Calculated properties

formula	symmetry	case	theory	result
Y6Zn23C	Fm-3m, #225	-	DFT (r2SCAN)	interband ε2 (0.5 eV) 56; interband ε2 (0.75 eV) 37; interband ε2 (1 eV) 42; interband ε2 (1.25 eV) 39; interband ε2 (1.5 eV) 32; interband ε2 (2 eV) 25
YAl3N4	P-43m	-	the RPA on the bulk modulus (on r2SCAN's orbitals)	bulk modulus by the RPA 164.5 GPa
AuAlSe2	I-42d, #122	-	DFT (PBEsol)	volume 23.8 Å³ per atom
La3BiPd4O10	Pm, #6	-	DFT (r2SCAN)	density 7.94 g/cm³; energy above competing phases 2 meV/atom; cohesive energy 5.31 eV/atom
SrS2(100) deposited on cubic La2O3(110)	-	-	r2SCAN+rVV10 with HSE06 band edges	valence offset (film less substrate) 2.10 eV; conduction offset (film less substrate) -0.43 eV
VOBr2	Immm	sheet, 2 layers	rVV10	cleavage energy 0.34 J/m²
BaV2O2F8	P-1, #2	calculated at 300 K	r2SCAN+rVV10	frequency below which heat is carried in 100 nm grains (50%) 54 cm-1; frequency below which heat is carried in 100 nm grains (90%) 576 cm-1
TlIrCl6	R-3m, #166	-	r2SCAN+rVV10	distance to the next valence band 0.00 eV